Simulation summary

Ru2FeAl (No. 225), (110) biaxial strain, ε_∥ = +1.6%, ε_⊥ = 0
functional: LDA
remark: not the ground state
near-Fermi-level density of states (DOS, window half-width ≈ 0.2 eV): 0.782 states/eV per atom
Fermi-surface average of v_F: 3.003 10⁵ m/s
spin polarization near the Fermi level: 46.22 %
maximum spin magnetic moment on a single atom: 2.559 Bohr magnetons
magnetocrystalline anisotropy energy (positive for an easy axis): 0.008 meV per atom
magnetocrystalline anisotropy energy density (positive for an easy axis): 0.096 MJ/m³

BeGa4S7 (No. 5)
functional: r²SCAN
formation energy from the elements: -0.89 eV/atom

ScZnAlO4 (No. 160), -2.4% axial strain in the [0001] direction
functional: PBE0
calculated E_g (direct): 5.911 eV

ScInGaN3 (No. 156), Zr_Sc defect (site 2 of 2), on 1 of 6 sublattice sites
functional: PBEsol
remark: doubtful
net spin magnetisation per cell: 0.171 Bohr magnetons
maximum spin magnetic moment on a single atom: 0.013 Bohr magnetons

Ta4NbB6 (No. 65)
functional: r²SCAN
smallest boron–boron separation d_min: 1.81 Å
nearest-neighbour Ta–B distance: 2.36 Å
nearest-neighbour Nb–B distance: 2.45 Å

cubic VIr3(110) on top of cubic AlSb(110)
functional: r2SCAN+rVV10
remark: this method failed a lab check: work of separation
ideal work of separation: 3.27 J/m2

Sr3MgCu3 (Cmcm)
functional: r²SCAN
3d orbital population per Cu atom (occupied states): 9.9
centroid of the occupied Cu 3d PDOS (E_F = 0): -2.88 eV

Hg7S2Se2Te3 (No. 160)
functional: Stillinger-Weber (force field)
elastic constant C44: 15.68 GPa
Poisson's ratio (Voigt–Reuss–Hill average): 0.351
longitudinal sound speed in the polycrystalline material: 2.963 km s⁻¹
aggregate shear-wave velocity V_S: 1.420 km s⁻¹
Debye temperature derived from elastic moduli: 154.0 K

MgSc2Cu (P4/mmm)
functional: SCAN+rVV10
V/N: 20.1 Å3/atom

Cu2Au8In (No. 12)
functional: r²SCAN
magnitude of the In quadrupole coupling constant: 107 MHz
max. NQR freq. (In): 17.5 MHz

CaCu5-type GdFe5(10-10) surface (No. 191)
functional: RPBE
DFT (RPBE) adsorption energy for H*: -0.714 eV

Rb2RuF6 (P-3m1)
functional: r²SCAN
nearest-neighbour Ru–F distance: 1.93 Å
nearest-neighbour Rb–F distance: 2.95 Å